[HSEsol] orthorhombic AlCuN3P (space group C2221): net magnetic moment = 0.00 μB per formula unit
[SCAN] hexagonal AuMn2NiSb2 (space group P-62m) (remark: another spin order may be lower): magnetic moment = 8.88 μB per formula unit
[r2SCAN] rhombohedral Bi2Ca7Sn2 (space group R-3m): net moment = 0.00 μB/formula unit
[r2SCAN] Mn2CoAlC (space group P4/mmm): total magnetic moment = 7.19 μB per formula unit
[r2SCAN] monoclinic Al4CuEu2Ni (space group Pm) (remark: another spin order may be lower): total spin moment per formula unit = 14.32 μB
[r2SCAN+rVV10] orthorhombic Ge2Sb2Y5 (space group Cmce) (remark: the magnetic order is undecided): total spin moment = 0.00 μB/formula unit
[r2SCAN] tetragonal AgZr2 (space group I4/mmm): total spin moment = 0.00 μB per formula unit
[r2SCAN] tetragonal BaMgNa3Sn (space group P4/nmm): magnetic moment = 0.00 μB/formula unit
[HSEsol] CsBeAuS2 (space group Cccm): net magnetisation = 0.00 μB per formula unit
[r2SCAN] orthorhombic Al4NdNi (space group Cmcm) (remark: 4f moments left out): magnetic moment = 0.00 μB per formula unit
[PBE] tetragonal InO4PdPr (space group I4mm) (remark: another spin order may be lower): net magnetisation = 1.74 μB per formula unit
[r2SCAN] tetragonal BaIn3Mg (space group I-4m2): net magnetic moment = 0.00 μB per formula unit
[r2SCAN+rVV10] tetragonal CdLu3Rh2 (space group P4/mmm): net magnetic moment = 0.00 μB per formula unit
[r2SCAN+rVV10] trigonal Se3Te5V2W2 (space group P3m1) (remark: another spin order may be lower): net magnetic moment = 1.98 μB per formula unit
[r2SCAN] rhombohedral BiNi2O6Sn (space group R3): magnetic moment per formula unit = 0.00 μB
[r2SCAN] monoclinic Be2H7La (space group P21/m): net magnetic moment = 0.00 μB/formula unit
[r2SCAN] triclinic AuNi2Se4 (space group P-1): total magnetic moment per formula unit = 0.00 μB
[PBEsol+SOC] MoCo8 (space group I4/mmm) (remark: doubtful): magnetic moment per formula unit = 8.87 μB
[r2SCAN] LiIrPb (space group Pnma): total magnetic moment per formula unit = 0.00 μB
[HSE06] tetragonal AlBCu2S4 (space group I-4): total spin moment = 0.00 μB per formula unit
[r2SCAN] tetragonal MDH (space group P41212): magnetic moment = 0.00 μB per formula unit
[r2SCAN] monoclinic CuGa3O6 (space group P2/c): net magnetisation = 0.00 μB per formula unit
[r2SCAN] hexagonal NaSe3Ti2 (space group P63/mmc): net moment per formula unit = 0.00 μB
[r2SCAN+rVV10] Y2IrSe5 (space group Pbam): total spin moment = 0.00 μB/formula unit
[r2SCAN] orthorhombic AlB3Fe3Zn (space group Cmcm) (remark: the magnetic order is undecided): total magnetic moment = 4.38 μB per formula unit
[r2SCAN+D4] YBiCI2 (space group P3m1): net magnetic moment = 0.00 μB/formula unit
[r2SCAN] Ag3IrI2F6 (space group C2/m): magnetic moment = 0.00 μB/formula unit
[PBEsol] trigonal HfMnO9Pb3Ti (space group P3m1) (remark: another spin order may be lower): magnetic moment per formula unit = 3.0 μB
[r2SCAN+rVV10] rhombohedral Cu3Ni2Pd2 (space group R3m) (remark: another spin order may be lower): magnetic moment = 1.48 μB/formula unit
[TASK] CuCo3Pt2 (space group P2/m) (remark: another spin order may be lower): total spin moment per formula unit = 7.00 μB
[r2SCAN] trigonal Co8H (space group P-3m1): net magnetic moment = 13.94 μB/formula unit
[PBEsol] rhombohedral Cu5W (space group R32) (remark: another spin order may be lower): magnetic moment per formula unit = 0.58 μB